Calculated properties

[SOGGA11] hexagonal Gd2O3 [P-3m1]: volume of the conventional unit cell (Z = 1) = 71.99 Å³
[DFT-PBEsol] lithium rhodium silicide LiRhSi2 [P4/nmm]: unit-cell volume = 114.3 Å³, number of atoms in the cell = 8, volume per atom = 14.29 Å³
[DFT-r2SCAN] NaSb3O8 [P2]: volume of the unit cell (12 atoms) = 140.2 Å³
[DFT-PBEsol] intermetallic LuNiPb [P63mc]: unit cell volume (6 atoms) = 119.2 Å³
[PET-MAD-S 1.6 (machine-learned potential)] tantalum vanadium gallium germanide Ta3V3GaGe [R3]: unit-cell volume (hexagonal axes) = 367.0 Å³, number of atoms in the cell = 24
[DFT-PBEsol] intermetallic Au9CdIn2 [P-3m1]: conventional cell volume (12 atoms) = 213.3 Å³
[r2SCAN+U] silver nickel fluoride AgNiF6 [P-1]: cell volume V (8 atoms) = 96.80 Å³
[RPBE] magnesium mercury selenide MgHgSe2 [R3m]: volume of the conventional unit cell (hexagonal axes) = 367.5 Å³, number of atoms in the cell = 12, volume per atom = 30.62 Å³
[DFT-r2SCAN] ZnNi3O7 [R-3]: volume of the unit cell (hexagonal axes) = 662.0 Å³, number of formula units Z = 6
[DFT-r2SCAN] calcium hafnium zirconium nitride CaHf2ZrN4 [P21/m]: unit cell volume (16 atoms) = 197.1 Å³
[DFT-r2SCAN] platinum palladium vanadium silicide PtPdV6Si4 [Pm]: volume of the unit cell = 160.5 Å³, number of atoms in the cell = 12
[DFT-PBE] 15R-SiC [R3m]: conventional cell volume (hexagonal axes) = 314.9 Å³, number of formula units Z = 15
[DFT-r2SCAN] molybdenum manganese phosphide MoMnP [Pnma]: unit cell volume = 152.5 Å³, number of formula units Z = 4
[DFT-r2SCAN] intermetallic YRhAgZn [F-43m]: volume of the conventional unit cell (16 atoms) = 287.7 Å³
[r2SCAN+U] bismuth manganese iron oxide Bi4MnFe3O12 [P1]: conventional cell volume = 268.8 Å³, number of formula units Z = 1
[r2SCAN+U] potassium copper oxide KCuO2 [Immm]: volume of the conventional unit cell (16 atoms) = 276.0 Å³